Computed values

- CsCl-type MgSc: r2SCAN conventional cell volume (Z = 1) 46.48 Å³
- hexagonal YH₃O₃ (P6₃/m, hexagonal): PBEsol unit cell volume (Z = 2) 117.2 Å³
- Ruddlesden–Popper Nb₂SrLi₂O₇ (I4/mmm, tetragonal): LDA volume of the conventional unit cell (24 atoms) 277.2 Å³
- Tl₃Ba₄Li (R-3m, rhombohedral): r2SCAN unit cell volume (hexagonal axes, Z = 3) 950.6 Å³
- Ru₃U₂P (R-3m, rhombohedral): r2SCAN cell volume (hexagonal axes, Z = 3) 292.9 Å³
- Ru (Fm-3m): PBE conventional cell volume 55.26 Å³, number of atoms in the cell 4, volume per atom 13.82 Å³
- PbAl₄Pt (P4/mmm, tetragonal): HSE06 cell volume (6 atoms) 121.7 Å³
- Mo₃Ta (Immm, orthorhombic): HSE06 cell volume 127.7 Å³, number of formula units Z 2, volume per atom 15.96 Å³